With r2SCAN, we obtain for Y2MgGa in P4/mmm a CIE L* of 79, a CIELAB a* (+ red, − green) of 5, a CIE b* of 1 and a chroma C* of 5.
With r²SCAN and HSE06, we obtain for double perovskite Sr2EuSbO6 a wavenumber of the highest-lying longitudinal polar phonon of 706 cm⁻¹.
Calculations on C7H20ClO2PSi2 in P-1, No. 2 with r²SCAN+rVV10 yield a per-atom electron population of the occupied H(1s) states of 0.8, an occupied H 1s band center relative to the valence band maximum of -4.92 eV, a per-atom electron population of the occupied Si(3p) states of 1.9, an occupied Si 3p band center relative to the valence band maximum of -3.13 eV, a per-atom electron population of the occupied C(2p) states of 3.7 and an occupied C 2p band center relative to the valence band maximum of -2.51 eV.
Calculations on TiAuAl in F-43m, No. 216 with r2SCAN yield a shortest Au–Al distance of 2.63 Å and a shortest Ti–Au distance of 2.63 Å.